Formula, System, Theory, Remark, Result
amorphous tellurium-oxygen (33.3 at.% Te and 66.7 at.% O), "Sr substitutional on Te, mean over sites, Fermi level at the valence band's top, against fcc Sr and trigonal Te", r2SCAN, the same calculation in HSE06 failed its lab check; a learned potential made the glass, E_f (q = 0) -4.82 eV; E_f (q = -1) -3.23 eV; E_f (q = -2) -2.62 eV
rock-salt lithium chloride, Schottky defect pair, r2SCAN, -, "formation energy for well-separated, fully charged defects 1.45 eV"
amorphous lanthanum-oxygen (40 at.% La and 60 at.% O), "P substitutional on La, mean over sites, Fermi level at the valence band's top, against black P and double hcp La", r2SCAN, the same calculation in HSE06 failed its lab check; a learned potential made the glass, E_f (q = +2) -1.49 eV; E_f (q = +1) 1.71 eV; E_f (q = 0) 3.16 eV; E_f (q = -1) 6.29 eV
rock-salt potassium iodide, "neutral I vacancy, net charge 0, unpaired electrons: 1", RPA+ on HSE06's orbitals, this method missed its lab check, formation energy with the chemical potential set to half the energy of a free I2 molecule 4.20 eV
rhombohedral yttrium oxide fluoride, "neutral F vacancy, net charge 0, unpaired electrons: 1", HSE06, not checked against measurements, formation energy with the chemical potential set to half the energy of a free F2 molecule 6.57 eV
amorphous LaAlO3, "interstitial N, mean over sites, Fermi level at the valence band's top, against N2 molecules", r2SCAN, the same calculation in HSE06 failed its lab check; a learned potential made the glass, E_f (q = +1) 1.63 eV; E_f (q = 0) 3.03 eV; E_f (q = -1) 4.87 eV; E_f (q = -2) 7.32 eV; E_f (q = -3) 9.43 eV
amorphous Al2SiO5, "N on O's site, mean over sites, Fermi level at the valence band's top, against N2 molecules and O2 molecules", r2SCAN, the same calculation in HSE06 failed its lab check; a learned potential made the glass, E_f (q = +1) 4.76 eV; E_f (q = 0) 5.05 eV; E_f (q = -1) 6.66 eV
"amorphous zirconium-silicon-oxygen (16.7 at.% Zr, 16.7 at.% Si and 66.7 at.% O)", "Ti substitutional on Zr, mean over sites, Fermi level at the valence band's top, against ω-Ti and ω-Zr", r2SCAN, the same calculation in HSE06 failed its lab check; a learned potential made the glass, E_f (q = +1) 1.20 eV; E_f (q = 0) 1.26 eV; E_f (q = -1) 5.10 eV; E_f (q = -2) 9.56 eV